Formula & Symmetry & Theory & Result \\
\hline
In5Ga2P7 & Imm2 & DFT (PBEsol) & volume of the conventional unit cell (28 atoms) 666.3 Å³ \\
Te2O5 & P21 & r²SCAN+rVV10 & cell volume 192.5 Å³; number of atoms in the cell 14; volume per atom 13.75 Å³ \\
WRuCN & Pmn21 & DFT (PBEsol) & unit-cell volume (Z = 2) 80.74 Å³ \\
(C2H5N4)(NO3) & Cc & r²SCAN+rVV10 & volume of the unit cell 550.2 Å³; number of formula units Z 4 \\
hcp Cd & P63/mmc & DFT-LDA & cell volume (2 atoms) 39.88 Å³; volume per atom 19.94 Å³ \\
Ag2AlGaSe4 & I-4 & DFT (r2SCAN) & volume of the unit cell (16 atoms) 395.3 Å³ \\
AlInZn3Se3S3 & P1 & DFT (r2SCAN) & conventional cell volume (11 atoms) 255.7 Å³ \\
UCr2O6 & P-31m & DFT (r2SCAN) & cell volume (Z = 1) 99.81 Å³ \\
La4Ge3Sb & Cmmm & DFT (r2SCAN) & volume of the conventional unit cell 509.1 Å³; number of formula units Z 2 \\
Ru2W2CN & Pm & hybrid DFT (HSE06) & unit cell volume 68.41 Å³; number of atoms in the cell 6; volume per atom 11.40 Å³ \\
Ti2NbCu6 & P6/mmm & PET-MAD-S 1.6 (machine-learned potential) & unit cell volume 119.2 Å³; number of atoms in the cell 9; volume per atom 13.24 Å³ \\
TeIBr & P21 & r²SCAN+D4 & volume of the unit cell (Z = 2) 216.3 Å³ \\
Ru2Rh & P-6m2 & DFT (r2SCAN) & volume of the conventional unit cell 81.38 Å³; number of atoms in the cell 6 \\
CoHf6Sb2 & P-62m & DFT (r2SCAN) & volume of the unit cell 183.6 Å³; number of atoms in the cell 9 \\
HfTi3O8 & C222 & PET-OMat-S (machine-learned potential) & volume of the conventional unit cell (24 atoms) 296.0 Å³ \\
tetragonal SrC2 & I4/mmm & hybrid DFT (HSE06) & unit cell volume 114.6 Å³; number of atoms in the cell 6 \\
BiSeCl & P3m1 & r²SCAN+D4 & cell volume V 90.17 Å³; number of atoms in the cell 3 \\
MgZnO2 & Cmmm & DFT (r2SCAN) & volume of the conventional unit cell 197.5 Å³; number of formula units Z 4 \\
beta-Pt3Nb & - & r²SCAN0 & volume of the conventional unit cell 245.3 Å³; number of formula units Z 4 \\
Ni4Ti & R-3m & DFT (PBEsol) & volume of the conventional unit cell (hexagonal axes) 169.7 Å³; number of atoms in the cell 15 \\
face-centered cubic Sr & - & DFT (PBEsol) & volume of the unit cell 207.3 Å³; number of atoms in the cell 4 \\
Y4SeS3 & P63/mmc & DFT (r2SCAN) & volume of the conventional unit cell 349.9 Å³; number of formula units Z 2 \\
cubic AlLaO3 & - & MACE-MPA-0 (machine-learned potential) & unit cell volume (Z = 1) 55.51 Å³ \\
Zn2MnBa2As2O2 & I4/mmm & DFT (r2SCAN) & unit-cell volume (18 atoms) 347.9 Å³ \\